Calculated properties

monoclinic Sr2GeO4 in P21/c, point defect v_O, reduced coordinates (0.33, 0.75, 0.31), position 4e | DD-RSH-CAM (remark: further charges may be stable) | relaxation energy (hole capture at charge 0) 1.22 eV | mean phonon energy (hole capture at charge 0) 55 meV | lower bound on the Huang Rhys factor (hole capture at charge 0) 22.4 | classical barrier to nonradiative capture (hole capture at charge 0) 1.43 eV | emission peak if radiative (hole capture at charge 0) 2.65 eV
orthorhombic Hg2GeO4 in Fddd, point defect v_Ge | r2SCAN+rVV10 with HSE06 band edges (remark: further charges may be stable) | relaxation energy (hole capture at charge 0) 0.51 eV | mean phonon energy (hole capture at charge 0) 43 meV | emission width at 300 K (hole capture at charge 0) 0.42 eV